r²SCAN gives Pd₆SrSiAs₃ in P-6m2 a real part of the dielectric constant at a wavelength of 633 nm of -5.2 and an optical dielectric constant (imaginary part, 633 nm) of 14.